Calculated properties

Formula, Symmetry, System, Theory, Remark, Result
Tl2SnTe5, I4/mcm, -, r²SCAN+rVV10, -, solar energy absorption of an opaque layer 54 %; luminous transmittance of a 10 nm thick film 27 %; width of the energy range where the principal components of Re ε differ in sign 0.00 eV; average interband ε₂ between 800 and 2500 nm 13
Cs3Sc2PuTe6, C2/m, -, r²SCAN+rVV10, -, energy above the hull (EAH) 9 meV/atom; cohesive energy E_c 3.93 eV atom⁻¹; theoretical density 5.57 g/cc; SOC-corrected formation energy -1.458 eV atom⁻¹
Mn2ZnN, R3m, -, r2SCAN, -, Drude plasma energy ħΩ_p 2.20 eV; r.m.s. Fermi speed 2.73 ×10⁵ m/s; bulk resistivity × electron mean free path 31.2 ×10⁻¹⁶ Ω m²; smallest intraband plasma frequency 1.69 eV; largest intraband plasma frequency 2.42 eV; product of bulk resistivity and mean free path (ρ_0λ) along the optimal axis 26.6 ×10⁻¹⁶ Ω m²
Fe3Pd, Fm-3m, -, r2SCAN, -, modulus of rigidity (G) 67.4 GPa; modulus of elasticity 180 GPa; Poisson's ratio 0.33; theoretical density 8.82 g/cc; bulk modulus of elasticity 179 GPa; universal anisotropy index A^U 0.84
La6MoO12, R-3, -, r2SCAN, -, "square root of the c-axis mean-square displacement (MSD) of La at 298 K 0.073 Å; u_rms,⊥c(La, 298 K) 0.074 Å; square root of the c-axis mean-square displacement (MSD) of Mo at 298 K 0.065 Å; u_rms,⊥c(Mo, 298 K) 0.063 Å; square root of the c-axis mean-square displacement (MSD) of O at 298 K 0.088 Å; u_rms,⊥c(O, 298 K) 0.091 Å"
Rb3Pm2DyTe6, C2/m, -, r²SCAN+rVV10, 4f levels left out, calculated bandgap energy 1.54 eV
B substituting for Ga at the InAs/GaSb(001) heterointerface, -, 1.33×10¹⁴ atoms/cm², r2SCAN, -, "site energy when replacing gallium in the interior of GaSb, with the main interface site taken as zero 0.00 eV; relative energy when substituting for Ga in the 8th GaSb atomic layer (main interface site = 0) 0.00 eV; relative energy for Ga-site substitution in the fourth GaSb atomic layer (main interface site = 0) 0.00 eV; energy for Ga-site substitution in the second GaSb atomic layer with respect to the main interfacial site 0.02 eV"
BaCuPuSe3, Cmcm, -, r²SCAN+rVV10, -, Cu–Se nearest-neighbor distance 2.45 Å; Pu–Se nearest-neighbor distance 2.86 Å; Ba–Se nearest-neighbor distance 3.24 Å
Nb2Rh2InSb, I-42d, n-type carriers, r²SCAN + spin-orbit coupling, "The undoped crystal's own electrons and holes change the coefficient by 10 μV/K or more up to 10¹⁸ per cm³ at 600 K and up to 10¹⁹ at 900 K, and the second set's often at heavier doping and lower temperature too. Those values hang on the gap, and on giving electrons and holes the same relaxation time. HSE06 gives these bands a gap of 0.82 eV", largest ratio of power factor to scattering time at 300 K 7.7 ×10¹⁰ W/(m K² s); largest ratio of power factor to scattering time at 600 K 19 ×10¹⁰ W/(m K² s); largest ratio of power factor to scattering time at 900 K 29 ×10¹⁰ W/(m K² s)
ScTaRu2, Pmma, -, r2SCAN, -, density of states at the Fermi energy including spin-orbit interaction 0.22 per eV per atom; cohesion energy calculated with SO coupling 6.59 eV atom⁻¹
Ca3WO6, R-3, Ca vacancy, r²SCAN with HSE06 band edges, -, full width at half maximum of the emission band at 300 K for electron capture at charge -1 0.75 eV
ordered Hf0.5Zr0.5Ni, Amm2, -, r2SCAN, -, electric field gradient V_zz at Hf -3.82 ×10²¹ V/m²; quadrupole asymmetry parameter for hafnium 0.56; magnitude of the Hf quadrupole coupling constant 312 MHz; highest nuclear quadrupole resonance frequency of hafnium 64.6 MHz; electric field gradient V_zz at Zr 2.75 ×10²¹ V/m²; quadrupole asymmetry parameter for zirconium 0.90
Rb3AsO3S, P21/m, -, r2SCAN, -, energy above the hull (EAH) 0.0 meV/atom; cohesive energy E_c 3.75 eV atom⁻¹; theoretical density 3.73 g/cc
Engel's salt (KMgH9C2O10), -, -, HSE06, -, calculated bandgap energy 7.03 eV
zirconium(IV) fluoride, P21/c, calculated at 600 K, r2SCAN, -, lattice thermal conductivity (k_L) 2.4 W/(m K); isotopically pure lattice thermal conductivity 2.4 W/(m K); lattice thermal conductivity of a polycrystal with 100 nm grains 2.2 W/(m K); thermal diffusivity of the lattice 0.73 mm²/s; C_V 3.27 MJ/(m³ K); heat-capacity-weighted anharmonic phonon linewidth as a percentage of frequency 6.0
AgAl5Se8, C2, -, r2SCAN, -, ratio of bulk modulus to shear modulus 1.85; longitudinal sound velocity v_L 4.14 km s⁻¹; transverse acoustic velocity 2.32 km s⁻¹; average elastic wave velocity v_m 2.58 km s⁻¹; Debye temperature θ_D 263 K; minimum phonon thermal conductivity 0.57 W/(m K)
BaRhBi2, Cmcm, -, r²SCAN+rVV10, -, mean atomic volume 29.6 Å3/atom
gallium mononitride, -, Mn dopant on a Ga site, r²SCAN with HSE06 band edges, -, full width at half maximum of the emission band at 300 K for electron capture at charge +1 0.55 eV
SbOSe, C2, -, r²SCAN+rVV10, -, electric field gradient V_zz at Sb -30.1 ×10²¹ V/m²; quadrupole asymmetry parameter for antimony 0.15; magnitude of the Sb quadrupole coupling constant 396 MHz; highest nuclear quadrupole resonance frequency of antimony 118 MHz; electric field gradient V_zz at O 8.49 ×10²¹ V/m²; quadrupole asymmetry parameter for oxygen 0.68
Na2YF6, P-62m, -, HSE06, -, largest absolute integrated magnetization in any F atomic sphere 0.23 Bohr magnetons
NbTaInC, P-3m1, -, HSE06, without LO-TO splitting, highest phonon wavenumber at q = 0 (without LO–TO splitting) 680 cm⁻¹
PrRh2Si2, I4/mmm, -, r2SCAN, -, second-order elastic constant C11 251 GPa; second-order elastic constant C12 128 GPa; second-order elastic constant C13 92.2 GPa; second-order elastic constant C33 196 GPa; second-order elastic constant C44 104 GPa; second-order elastic constant C66 128 GPa
Ti6AlSn, P4/mmm, -, PET-OMAD-S (machine-learned potential), -, G_VRH 35.89 GPa; E_VRH 96.76 GPa; elastic stiffness constant C11 125.3 GPa; elastic stiffness constant C12 96.76 GPa; elastic stiffness constant C13 94.96 GPa; elastic stiffness constant C33 129.8 GPa
praseodymium orthoborate, Pnma, Ge dopant on a B site, r²SCAN with HSE06 band edges, further charges may be stable, luminescence band width at 300 K for capture of a hole by the defect with charge -1 0.75 eV
Li3EuMnN3, R-3, -, r2SCAN, -, energy above the hull (EAH) 0.0 meV/atom; cohesive energy E_c 3.86 eV atom⁻¹; theoretical density 4.99 g/cc
TiVSi, P4/nmm, +2% uniaxial deformation along [100], LDA, -, mean atomic volume 13.7 Å3/atom
indium gallium zinc oxide, P2/m, "Sn dopant on a Ga site complexed with a N dopant on an O site, ordered alloy structure", r2SCAN, -, lowest energy found at a separation of 3.79 Å relative to the nearest-neighbor pair (charge state 0) 0.56 eV; lowest energy found at a separation of 3.92 Å relative to the nearest-neighbor pair (charge state 0) 0.58 eV; lowest energy found at a separation of 3.94 Å relative to the nearest-neighbor pair (charge state 0) 0.57 eV
Sr4Sn2Bi5, P2/m, -, r²SCAN+rVV10, -, density of states at the Fermi energy including spin-orbit interaction 0.35 per eV per atom
La6NiSb2, P-62m, -, r²SCAN+rVV10, -, mean atoms-in-molecules (AIM) basin volume for La 28.4 Å3; mean atoms-in-molecules (AIM) basin volume for Ni 26.8 Å3; mean atoms-in-molecules (AIM) basin volume for Sb 39.5 Å3
Sc2RuSnC, P4/mmm, -, r2SCAN, -, real part of the dielectric function at 633 nm 0.51; Im(ε) at 633 nm 13
BaTaO2N, P4/mmm, -, "HSE06 with spin-orbit coupling where it matters, over all directions", -, m_e* 0.39 m₀
Al5P3S3, Pmm2, -, r2SCAN, -, powder SHG coefficient 8.75 pm/V; maximum second-order NLO coefficient d for co-polarized fundamental and SH waves 12.0 pm/V; Miller's delta 0.081 pm/V